ordered Zr₀.₅Ti₀.₅N (R3̄m, No. 166) was studied in r²SCAN, where its shear modulus equals 167 GPa, its modulus of elasticity equals 415 GPa, its Poisson's ratio equals 0.24, its crystallographic density Dx equals 6.43 g/cm3, its B equals 270 GPa and its universal anisotropy equals 0.22.
Within r²SCAN, Sr₂RhO₅ (Pnma, No. 62) is found to have a shear modulus of 53 GPa and a modulus of elasticity of 134 GPa.
Y₄MgRh (F4̄3m, No. 216) was studied in r²SCAN, where its shear modulus equals 23.3 GPa, its modulus of elasticity equals 61.2 GPa, its Poisson's ratio equals 0.31, its crystallographic density Dx equals 4.89 g/cm3, its B equals 54.6 GPa and its universal anisotropy equals 0.01.
Within r2SCAN+U, V₁₂O₂₉ (C2/m, No. 12) is found to have a shear modulus of 43 GPa and a modulus of elasticity of 111 GPa.